Simulation summary

| Formula | Space group | System | Method | Remark | Average electron effective mass [mₑ] |
|---|---|---|---|---|---|
| FeSi<sub>2</sub> | Cmce | at 6 GPa | HSE06 | doubtful: two programs disagree under PBEsol | 2.66 |